## defect chalcopyrite mercury gallium selenide
vdW-DF-cx results
ΔEf: -0.46 eV atom⁻¹

## MnRhAl2 (P4/mmm, #123)
r2SCAN meta-GGA results
mean Bader atomic volume of manganese: 14.9 Å^3
mean Bader atomic volume of rhodium: 24.1 Å^3
mean Bader atomic volume of aluminum: 7.6 Å^3

## samarium iodate (P2_1/c, #14), Y_Sm center, in equilibrium with the phases into which the crystal would decompose
r²SCAN with HSE06 band edges results
remark: further charges may be stable
E_f(q = 0, EF = E_VBM): 0.05 eV

## potassium tetrabromoindate (Pnna, #52)
r²SCAN+rVV10 results
energy above the convex hull: 0.0 meV per atom
cohesive energy Ec: 2.92 eV atom⁻¹
calculated density: 3.80 g/cm^3

## SrAg2InGa (Imm2, #44)
r2SCAN meta-GGA results
elastic constant C11: 85.5 GPa
elastic constant C12: 27.3 GPa
elastic constant C13: 53.2 GPa
elastic constant C22: 87.9 GPa
elastic constant C23: 53.0 GPa
elastic constant C33: 79.7 GPa

## K2URuO6 (Fm-3m, #225)
r2SCAN meta-GGA results
L*: 55
colour parameter a*: -10
CIE b*: -5
chroma in the CIE L*a*b* colour space: 11

## F-43m CdS(100) on I-42d MgGeAs2(001)
HSE06 hybrid DFT results
remark: not checked against measurements
valence-band offset (CdS minus MgGeAs2): -0.96 eV
conduction-band offset (CdS minus MgGeAs2): -0.38 eV

## CuPdF4 (Pc, #7)
r2SCAN meta-GGA results
splitting between the top valence band and the next same-spin band: 0.32 eV

## Ba2BiSbO6 (Cm)
B3PW91 results
calculated band-gap energy: 1.70 eV

## La2Rh2In3 (C2/m, #12), (100) facet, 14.1 Å film
r2SCAN meta-GGA results
surface formation energy: 0.96 J/m²

## strontium orthotitanate (P2_1/c, #14), holes in the valence band
HSE06 + SOC results
remark: The holes are so heavy that they may hop rather than move in bands, which the calculation assumes
(PF/τ)_max (300 K): 7.2 ×10¹⁰ W/(m K² s)

## Ag5Au2Zn12 (C2/m, #12)
r2SCAN meta-GGA results
ωp: 6.37 eV
RMS Fermi velocity: 10.4 ×10⁵ m/s
resistivity–mean free path product (ρλ): 13.4 ×10⁻¹⁶ Ω m²
minimum plasma frequency: 5.34 eV
plasma frequency along the direction where it is highest: 7.08 eV
resistivity scaling figure of merit ρλ for the best axis: 11.0 ×10⁻¹⁶ Ω m²